Calculated properties

CuBSe₂ (C2/m) by r²SCAN → one-dimensional r.m.s. amplitude of vibration of copper atoms at 298 K 0.144 Å, one-dimensional r.m.s. amplitude of vibration of boron atoms at 298 K 0.097 Å, one-dimensional r.m.s. amplitude of vibration of selenium atoms at 298 K 0.101 Å
GaRuO₄ (P2₁/c), (111̄) slab, outermost layer O, subsurface GaRuO₂ by r²SCAN → surface energy 1.1 J/m^2
Fm3̄m CaSe(100) on a R3̄m Sb₂Te₂Se(0001) substrate by r²SCAN+rVV10 with HSE06 band edges → ΔEv (CaSe relative to Sb₂Te₂Se) -0.624 eV, ΔEc (CaSe relative to Sb₂Te₂Se) 2.02 eV
Ba₂Ni₃As₄ (Fmmm) by r²SCAN → resistivity × MFP, worst axis 573 ×10⁻¹⁶ Ω m²
a-HfO₂–Ta₂O₅–Al₂O₃–ZrO₂ (51.4 mol% HfO₂, 21.5 mol% Ta₂O₅, 17.4 mol% Al₂O₃, 9.7 mol% ZrO₂) by r²SCAN+rVV10 (remark: a learned potential made the glass) → harmonic specific heat at 500 K 0.394 J g⁻¹ K⁻¹, harmonic specific heat at 600 K 0.409 J g⁻¹ K⁻¹
Hf₆Co₅Ru (Immm) by r²SCAN → magnitude of the Hf spin magnetic moment with spin-orbit coupling 0.16 μB, magnitude of the Co spin magnetic moment with spin-orbit coupling 1.43 μB, magnitude of the Ru spin magnetic moment with spin-orbit coupling 0.26 μB, spin contribution to the total magnetic moment with SOC 4.93 μB per formula unit
CuSc₆Se₃S₂ (C2/m) by r²SCAN → EFG tensor eigenvalue Vzz for Cu 0.53 ×10²¹ V/m², EFG asymmetry parameter η at the Cu site 0.97, unsigned quadrupole coupling constant (QCC) of Cu 2.80 MHz, maximum copper nuclear quadrupole resonance (NQR) frequency 1.61 MHz, EFG tensor eigenvalue Vzz for S -0.17 ×10²¹ V/m², EFG asymmetry parameter η at the S site 0.83
α-NaMnO2 (C2/m) by r²SCAN+U → average frequency weighted by the Na partial VDOS 229 cm⁻¹, average frequency weighted by the Mn partial VDOS 273 cm⁻¹, average frequency weighted by the O partial VDOS 422 cm⁻¹